Simulation summary

| crystal | space group | theory | remark | result |
|---|---|---|---|---|
| monoclinic InTeS | P2$_{1}$/c, no. 14 | r2SCAN+rVV10 | - | conventional cell volume (Z = 4) 331.3 Å³; volume per atom 27.61 Å³ |
| HfVS4 | P-4m2 | PET-OMat-S (machine-learned potential) | - | unit-cell volume 113.4 Å³; number of formula units Z 1 |
| TiNbSi4 | F222 | DFT-PBEsol | - | cell volume (Z = 4) 338.1 Å³ |
| orthorhombic LaSeCl | Pnma, no. 62 | DFT-HSE06 | - | unit cell volume 302.7 Å³; number of atoms in the cell 12 |
| TlGaSn7 | P-43m | r2SCAN+rVV10 | - | unit cell volume (Z = 1) 293.6 Å³ |
| Ba2Pt | Pnma | DFT-r2SCAN | - | volume of the unit cell (Z = 4) 536.6 Å³; volume per atom 44.72 Å³ |
| tetragonal ZrTi$_{4}$Co | P4/mmm, no. 123 | DFT-r2SCAN | - | cell volume 101.1 Å³; number of formula units Z 1 |
| Tl2YBiS4 | P-1 | DFT-PBEsol | - | conventional cell volume 401.0 Å³; number of atoms in the cell 16 |
| rhombohedral Sr$_{4}$N$_{2}$BrI | R-3m, no. 166 | PET-OMat-S (machine-learned potential) | - | conventional cell volume (hexagonal axes) 631.3 Å³; number of formula units Z 3 |
| tetragonal Sn$_{4}$S$_{5}$ | I4/m, no. 87 | MACE-MPA-0 (machine-learned potential) | - | conventional cell volume 447.0 Å³; number of formula units Z 2 |
| hexagonal Cr$_{2}$PAs | P-6m2, no. 187 | PET-OMat-S (machine-learned potential) | - | volume of the conventional unit cell 60.07 Å³; number of formula units Z 1 |
| orthorhombic ZrMoSi | Pnma, no. 62 | DFT-r2SCAN | - | conventional cell volume (12 atoms) 202.3 Å³ |
| monoclinic Ag$_{2}$AlBiO$_{4}$ | P2/m, no. 10 | optB86b-vdW | - | cell volume 114.8 Å³; number of formula units Z 1; volume per atom 14.35 Å³ |
| tetragonal PtRhCuAl | P4$_{2}$/mmc, no. 131 | optB88-vdW | - | cell volume V 109.4 Å³; number of atoms in the cell 8 |
| tetragonal TmScRh$_{2}$Te$_{2}$ | P-4m2, no. 115 | r2SCAN+rVV10 | - | volume of the unit cell 126.8 Å³; number of formula units Z 1; volume per atom 21.13 Å³ |
| AgBa2O3 | Immm | DFT-r2SCAN | - | unit cell volume (Z = 2) 218.2 Å³; volume per atom 18.18 Å³ |
| trigonal Mg$_{2}$ZnO$_{3}$ | P-3m1, no. 164 | DFT-r2SCAN | - | cell volume V (6 atoms) 56.46 Å³; volume per atom 9.410 Å³ |
| triclinic TlBi$_{4}$Sb$_{3}$I$_{22}$ | P-1, no. 2 | DFT-r2SCAN | - | volume of the unit cell 1389 Å³; number of formula units Z 1 |
| hexagonal BCl$_{3}$ | P6$_{3}$/m, no. 176 | r2SCAN+D4 | - | conventional cell volume (8 atoms) 206.6 Å³ |
| β-V$_{2}$O$_{5}$ | - | rev-vdW-DF2 | - | unit cell volume 161.7 Å³; number of formula units Z 2 |
| monoclinic Cs$_{2}$Cd$_{2}$SnTe$_{4}$ | C2/m, no. 12 | DFT-r2SCAN | - | cell volume (18 atoms) 700.8 Å³; volume per atom 38.93 Å³ |
| rhombohedral MoRh | R-3m, no. 166 | DFT (LDA) | - | unit cell volume (hexagonal axes, Z = 3) 84.52 Å³ |
| Ga2AsSb | I-42d | DFT (LDA) | - | volume of the unit cell 397.7 Å³; number of formula units Z 4; volume per atom 24.86 Å³ |
| monoclinic GaCrO$_{3}$ | C2/m, no. 12 | r2SCAN+U | - | conventional cell volume 211.6 Å³; number of atoms in the cell 20; volume per atom 10.58 Å³ |
| MgAg6Sn | Pmm2 | DFT-r2SCAN | - | unit cell volume 145.0 Å³; number of atoms in the cell 8 |
| triclinic Hf$_{5}$Ni$_{4}$Rh$_{2}$As$_{6}$ | P1, no. 1 | DFT-r2SCAN | - | unit cell volume (Z = 1) 301.2 Å³ |
| tetragonal CuIn$_{2}$PS$_{2}$ | I-4m2, no. 119 | DFT-r2SCAN | - | volume of the unit cell (12 atoms) 272.5 Å³ |
| tetragonal Pd$_{9}$Au$_{2}$Bi | P4/mmm, no. 123 | DFT-r2SCAN | - | cell volume V (Z = 1) 192.7 Å³ |
| orthorhombic IrCr$_{2}$AsO$_{8}$ | Cmmm, no. 65 | DFT-r2SCAN | doubtful | unit cell volume (Z = 2) 237.0 Å³ |
| B2 RuAl | Pm-3m, no. 221 | DFT-r2SCAN | - | unit cell volume 26.53 Å³; number of formula units Z 1 |
| rhombohedral LaLuAl$_{2}$O$_{6}$ | R32, no. 155 | PET-OMat-S (machine-learned potential) | - | conventional cell volume (hexagonal axes, Z = 3) 319.7 Å³ |
| trigonal HfNb$_{2}$RuN$_{4}$ | P3m1, no. 156 | MS0 | - | volume of the unit cell 87.25 Å³; number of atoms in the cell 8 |